Mg3Zn5O8 (space group Amm2) by LDA => unit cell volume (32 atoms) 366.6 Å³, volume per atom 11.45 Å³
NaMnPd2O6 (space group C2/m) by HSE06 => unit cell volume (20 atoms) 267.0 Å³, volume per atom 13.35 Å³
ZrCu2Ni2Ga (space group Imm2) by r²SCAN+rVV10 => unit cell volume 156.7 Å³, number of atoms in the cell 12
Fr3OI (space group P6_3/mmc) by PBEsol => unit cell volume (10 atoms) 411.2 Å³
Ag8Cu (space group P-1) by EAM (force field) => unit cell volume (Z = 1) 149.0 Å³, volume per atom 16.56 Å³
He (helium) (space group P6_3/mmc) by r²SCAN+D3(BJ) (remark: doubtful) => unit cell volume 29.60 Å³, number of atoms in the cell 2
MoB2O6 (space group P1) by r²SCAN => unit cell volume (Z = 1) 111.0 Å³
Cs2Zr9Ru12Al5As2 (space group P-4m2) by r²SCAN => unit cell volume (30 atoms) 576.9 Å³
Ag9Cu (space group P4/m) by r²SCAN => unit cell volume 167.3 Å³, number of formula units Z 1
PtS2O6F2 (space group P-3) by r²SCAN+rVV10 => unit cell volume (11 atoms) 147.7 Å³
TiSiO4 (titanium orthosilicate) (space group P-6m2) by r²SCAN => unit cell volume (Z = 2) 245.1 Å³
MoPN3 (space group Amm2) by LDA => unit cell volume 131.4 Å³, number of atoms in the cell 10, volume per atom 13.14 Å³